Calculated properties

- CoPt₅As [P4/mmm]: r2SCAN meta-GGA N_3d(EF) of Co in states/(eV·Co atom) 0.40, N_5d(EF) of Pt in states/(eV·Pt atom) 0.40, N_4s(EF) of As in states/(eV·As atom) 0.030, N_4p(EF) of As in states/(eV·As atom) 0.17
- Ba₃Si₅ [Cmcm]: r2SCAN meta-GGA N_5d(EF) of Ba in states/(eV·Ba atom) 0.54, N_3p(EF) of Si in states/(eV·Si atom) 0.31
- Sc3TaNb2C6 [C2/m]: r2SCAN meta-GGA N_3d(EF) of Sc in states/(eV·Sc atom) 0.082, N_5d(EF) of Ta in states/(eV·Ta atom) 0.097, N_4d(EF) of Nb in states/(eV·Nb atom) 0.13, N_2p(EF) of C in states/(eV·C atom) 0.15
- Sr₂Pt₄InGa₃ [P-4m2]: r2SCAN meta-GGA N_4d(EF) of Sr in states/(eV·Sr atom) 0.33, N_5d(EF) of Pt in states/(eV·Pt atom) 0.32, N_5s(EF) of In in states/(eV·In atom) 0.063, N_5p(EF) of In in states/(eV·In atom) 0.49, N_4s(EF) of Ga in states/(eV·Ga atom) 0.085, N_4p(EF) of Ga in states/(eV·Ga atom) 0.40